DFT results

Compound	Symmetry	Functional	Result
orthorhombic LiO3Sc2	#71	r²SCAN	volume of the unit cell 123.1 Å³; number of atoms in the cell 12
cubic AsPdTe	#198	GGA-PBE	volume of the unit cell 262.2 Å³; number of formula units Z 4
CaPd2Sn2	C2/m	r²SCAN	volume of the unit cell 228.6 Å³; number of atoms in the cell 10; volume per atom 22.86 Å³
hexagonal OSc2Ti	#194	r²SCAN	volume of the unit cell 128.3 Å³; number of atoms in the cell 8
hexagonal SSeSn	#186	DFT-LDA	volume of the unit cell 138.1 Å³; number of formula units Z 2
tetragonal BiSc4Te3	#139	r2SCAN+rVV10	volume of the unit cell 408.8 Å³; number of formula units Z 2
tetragonal CrFeV4	#123	SCAN+rVV10	volume of the unit cell 72.53 Å³; number of formula units Z 1
orthorhombic AgLaO3	#62	r²SCAN	volume of the unit cell 285.0 Å³; number of formula units Z 4
monoclinic HfO8Si3	#5	MACE-MPA-0 (machine-learned potential)	volume of the unit cell 424.8 Å³; number of atoms in the cell 24
orthorhombic AgAl3	#65	AM05	volume of the unit cell 129.8 Å³; number of formula units Z 2
orthorhombic magnesium niobate	#38	GGA-PBEsol	volume of the unit cell 306.8 Å³; number of formula units Z 2; volume per atom 17.05 Å³
orthorhombic silver chromate	-	r²SCAN	volume of the unit cell 383.6 Å³; number of formula units Z 4
triclinic Ag2Hf2ScY	#2	HSE	volume of the unit cell (Z = 2) 268.4 Å³; volume per atom 22.36 Å³
NiZn13	C2/m	MACE-MPA-0 (machine-learned potential)	volume of the unit cell (Z = 2) 406.6 Å³
Fe7Pt8Co	Cmmm	SevenNet-0 (machine-learned potential)	volume of the unit cell (32 atoms) 443.3 Å³
MoSeTe	P63mc	rVV10	volume of the unit cell 142.8 Å³; number of atoms in the cell 6
IrNiGe2	Pmn21	GGA-PBEsol	volume of the unit cell (Z = 2) 115.3 Å³; volume per atom 14.41 Å³
Cd(OH)2	P-3m1	r2SCAN+D4	volume of the unit cell (Z = 1) 48.95 Å³; volume per atom 9.790 Å³
triclinic Ag2CdGa2S8Zn3	#1	HSE	volume of the unit cell 344.5 Å³; number of atoms in the cell 16; volume per atom 21.53 Å³
hexagonal IrRhSi2Zn4	#187	mBEEF	volume of the unit cell (8 atoms) 116.1 Å³
cubic NiPt4U	#216	MACE-MPA-0 (machine-learned potential)	volume of the unit cell 416.0 Å³; number of formula units Z 4; volume per atom 17.33 Å³
rhombohedral Cu3Mg2Zn	#166	r²SCAN	volume of the unit cell (hexagonal axes, 18 atoms) 259.7 Å³
Chevrel-phase Mo6NdSe8	-	PET-OMat-S (machine-learned potential)	volume of the unit cell (hexagonal axes) 948.9 Å³; number of formula units Z 3; volume per atom 21.09 Å³
tetragonal Br4IInPb2	#140	r2SCAN+rVV10	volume of the unit cell 1030 Å³; number of formula units Z 4